{"compound": "CoSn8", "space_group": "#189", "method": "r²SCAN", "cell volume (Z = 1) [Å³]": 227.1}
{"compound": "Ga8P3As3Sb2", "space_group": "Pm", "method": "PET-MAD-S 1.6 (machine-learned potential)", "volume of the conventional unit cell [Å³]": 371.6, "number of atoms in the cell": 16}